compound & space group & case & functional & remark & result \\
\hline
CaMg2Ge & P4/nmm & - & DFT-r2SCAN & - & optical dielectric constant (real part, 633 nm) 12; imaginary relative permittivity (2nk) at 633 nm 22 \\
CaV2O6 & C2/m & positive charge carriers (holes) & r²SCAN+SOC & The holes are so heavy that they may hop rather than move in bands, which the calculation assumes & (S²σ/τ)_max at T = 300 K 19 ×10¹⁰ W/(m K² s); (S²σ/τ)_max at T = 600 K 22 ×10¹⁰ W/(m K² s); (S²σ/τ)_max at T = 900 K 22 ×10¹⁰ W/(m K² s) \\